DFT results

DFT (r2SCAN) gives LaTaO₄ (No. 141) a self-trapping energy EST for electrons of 0.59 eV, an electron polaron level below the CBM of 2.03 eV and a Ta-site electron polaron level below the conduction band edge of 2.03 eV.
hybrid DFT (HSE06) predicts that BiNpCl₆ (No. 148) has a calculated bandgap energy of 2.89 eV.
hybrid DFT (HSE06) gives MnAl₃ (No. 221) (under 12 GPa) (remark: doubtful) a lowest zone-centre optic mode frequency (negative when imaginary) of 240.7 1/cm.
DFT (r2SCAN) gives Ag₂Cu₂O₃ (No. 141) (under 9 GPa) a ΔV/V of -6.375 %.
r2SCAN+rVV10 predicts that NbS₃ (No. 11) has an exfoliation energy per unit area of 23.1 meV/Å^2.
DFT (r2SCAN) gives K₃HoSi₂O₇ (No. 193) a silicon electric field gradient (Vzz) of 2.65 ×10²¹ V/m² and an EFG asymmetry (Si) of 0.18.
r2SCAN+rVV10 gives a film of Pnnm RuAs₂(101) on Fmmm Rb₂P₃(011) an interfacial work of separation of 1.01 J/m^2, a shortest nearest-neighbour distance across the interface of 2.40 Å and an interfacial dipole of 2.77 eV.
DFT (r2SCAN) predicts that ZrO₂ (No. 85) has an effective mass of holes in the a–b plane of 1.8 mₑ and a c-axis hole effective mass of 5.8 mₑ.
DFT (r2SCAN) predicts that marcasite-type FeP2 (Pnnm) has a V/N of 12.6 Å³ per atom.
r2SCAN shifted to the HSE06 gap with spin–orbit coupling gives Na₂Li₈U₁₁W₂O₄₄ (No. 2) a long-wavelength index of refraction of 2.04, an ε_inf of 4.18, an index of refraction n for 589 nm light of 2.11, a birefringence in the long-wavelength limit of 0.052, a birefringence at a wavelength of 589 nm of 0.055 and an Abbe value of 20.
r2SCAN+rVV10 predicts that Hg3Cd7F20 (C2/m) has a compression modulus of 116 GPa.
DFT (r2SCAN) predicts that BaEuFe₂O₅ (No. 123) has a modulus of elasticity in shear of 72 GPa and a tensile modulus of 183 GPa.